Computed values

At the PBE+D3(BJ) level, WTi2ReS8 (P-6m2) shows a cell volume V of 211.8 Å³ and a number of formula units Z of 1.
According to PBE, MgMnO3 (Pm-3m) has a cell volume V of 50.78 Å³, a number of atoms in the cell of 5 and a volume per atom of 10.16 Å³.
According to PBEsol, AgCu2Zn3 (P4/mmm) has a cell volume V (6 atoms) of 79.59 Å³.
At the PBEsol level, BaLaFeTaO6 (I-4) shows a cell volume V of 258.3 Å³ and a number of formula units Z of 2.
According to r²SCAN+rVV10, TlLaTe2 (R-3m) has a cell volume V (hexagonal axes, Z = 3) of 448.1 Å³ and a volume per atom of 37.34 Å³.
At the r2SCAN level, Mg2Rh4ZnSi (P4/mmm) shows a cell volume V of 108.0 Å³, a number of atoms in the cell of 8 and a volume per atom of 13.51 Å³.
At the PBE level, InAu7O4 (C2/m) shows a cell volume V of 468.9 Å³, a number of formula units Z of 2 and a volume per atom of 19.54 Å³.
According to r2SCAN, Co3Rh3Pt2 (Pmmm) has a cell volume V (Z = 1) of 107.0 Å³ and a volume per atom of 13.37 Å³.
According to BLYP, IrCo4Al5 (P4/mmm) has a cell volume V of 125.3 Å³ and a number of atoms in the cell of 10.
According to PBE, KLa5In2N2 (Pmma) has a cell volume V of 564.2 Å³ and a number of formula units Z of 2.
At the r²SCAN+D4 level, LiH2PO4 (C2) shows a cell volume V of 152.0 Å³, a number of atoms in the cell of 16 and a volume per atom of 9.500 Å³.
According to r2SCAN, Sc2PdCuAl4 (Amm2) has a cell volume V (16 atoms) of 268.0 Å³.
At the r2SCAN level, Tb2Ni3Si5 (Ibam) shows a cell volume V of 596.0 Å³ and a number of formula units Z of 4.
According to PBEsol, SrIrAlO6 (P-31c) has a cell volume V (18 atoms) of 236.7 Å³ and a volume per atom of 13.15 Å³.
At the optB88-vdW level, Cu2TeI6 (R-3) shows a cell volume V (hexagonal axes, Z = 3) of 1012 Å³.
According to PBEsol, NaPO3 (R-3c) has a cell volume V (hexagonal axes, Z = 6) of 245.4 Å³ and a volume per atom of 8.180 Å³.